Simulation summary

| Crystal | Symmetry | Theory | Density of states at the Fermi energy including spin-orbit interaction [per eV per atom] | Cohesive energy per atom with spin-orbit coupling (SOC) [eV per atom] |
|---|---|---|---|---|
| rhombohedral Zn17TiHf | R3m | r2SCAN | 0.28 | 1.98 |